1. triclinic VCu₂BiO₆ (space group P1̄, #2): r2SCAN meta-GGA m*_DOS (electrons) 5.0 m_e, NC (300 K) 2.8e+20 cm^-3, E(next same-spin CB) − E(lowest CB) 0.00 eV, energy offset to the CBM of the other spin channel 0.00 eV, valence-band hole effective mass 4.0 m_e, hole density-of-states effective mass 3.2 m_e
2. orthorhombic CuRb₂Cl₂F₂ (space group Immm, #71): r2SCAN meta-GGA m*_DOS (electrons) 6.3 m_e, NC (300 K) 3.9e+20 cm^-3, E(next same-spin CB) − E(lowest CB) 3.97 eV, valence-band hole effective mass 2.4 m_e, hole density-of-states effective mass 5.2 m_e, effective density of states at the valence band edge at 300 K 3e+20 cm^-3
3. messelite (Ca₂Fe(PO₄)₂·2H₂O): r2SCAN+U m*_DOS (electrons) 21 m_e, NC (300 K) 2.5e+21 cm^-3, E(next same-spin CB) − E(lowest CB) 0.06 eV, hole density-of-states effective mass 30 m_e, effective density of states at the valence band edge at 300 K 4.1e+21 cm^-3, VB1–VB2 splitting in the spin channel of the VBM 1.21 eV
4. triclinic Co₈YCaBa₂O₁₄ (space group P1, #1): r2SCAN+U m*_DOS (electrons) 15 m_e, NC (300 K) 1.4e+21 cm^-3, E(next same-spin CB) − E(lowest CB) 0.16 eV, valence-band hole effective mass 23 m_e, hole density-of-states effective mass 9.8 m_e, effective density of states at the valence band edge at 300 K 7.7e+20 cm^-3
5. rhombohedral Cs₂PbC₂O₆ (space group R3̄m, #166): r2SCAN meta-GGA m*_DOS (electrons) 1.6 m_e, NC (300 K) 5.3e+19 cm^-3, energy separation between the two lowest conduction bands 0.98 eV, valence-band hole effective mass 3.6 m_e, hole density-of-states effective mass 4.5 m_e, effective density of states at the valence band edge at 300 K 2.4e+20 cm^-3
6. orthorhombic PtK₂As₂ (space group Cmcm, #63): r2SCAN+rVV10 m*_DOS (electrons) 3.4 m_e, NC (300 K) 1.6e+20 cm^-3, energy separation between the two lowest conduction bands 0.00 eV, valence-band hole effective mass 0.48 m_e, hole density-of-states effective mass 3.2 m_e, effective density of states at the valence band edge at 300 K 1.5e+20 cm^-3
7. Rb2PaUSe6 (space group Fm-3m): r2SCAN+rVV10 m*_DOS (electrons) 2.8 m_e, NC (300 K) 1.2e+20 cm^-3, E(next same-spin CB) − E(lowest CB) 0.02 eV, valence-band hole effective mass 0.48 m_e, hole density-of-states effective mass 2.5 m_e, effective density of states at the valence band edge at 300 K 1e+20 cm^-3
8. orthorhombic PdRb₂Cl₃F (space group Amm2, #38): r2SCAN+rVV10 m*_DOS (electrons) 2.0 m_e, NC (300 K) 6.9e+19 cm^-3, energy separation between the two lowest conduction bands 3.80 eV, valence-band hole effective mass 3.7 m_e, hole density-of-states effective mass 11 m_e, effective density of states at the valence band edge at 300 K 9e+20 cm^-3
9. tetragonal CrLi₆Br₈ (space group I4/mmm, #139): r2SCAN+U m*_DOS (electrons) 2.4 m_e, NC (300 K) 9.2e+19 cm^-3, E(next same-spin CB) − E(lowest CB) 3.78 eV, energy offset to the CBM of the other spin channel 2.23 eV, valence-band hole effective mass 2.7 m_e, hole density-of-states effective mass 1.6 m_e
10. La3CrN5 (space group I4/mcm): r2SCAN meta-GGA m*_DOS (electrons) 1.7 m_e, NC (300 K) 5.4e+19 cm^-3, energy separation between the two lowest conduction bands 0.34 eV, valence-band hole effective mass 0.94 m_e, hole density-of-states effective mass 3.3 m_e, effective density of states at the valence band edge at 300 K 1.5e+20 cm^-3
11. C4H12CoO9 (space group Cc): r2SCAN+U+rVV10 m*_DOS (electrons) 16 m_e, NC (300 K) 1.7e+21 cm^-3, E(next same-spin CB) − E(lowest CB) 0.00 eV, energy offset to the CBM of the other spin channel 0.03 eV, valence-band hole effective mass 24 m_e, hole density-of-states effective mass 10 m_e
12. Li(N2H4)(BH4) (space group Cc): r2SCAN+rVV10 m*_DOS (electrons) 4.6 m_e, NC (300 K) 2.4e+20 cm^-3, energy separation between the two lowest conduction bands 0.08 eV, valence-band hole effective mass 7.4 m_e, hole density-of-states effective mass 11 m_e, effective density of states at the valence band edge at 300 K 8.6e+20 cm^-3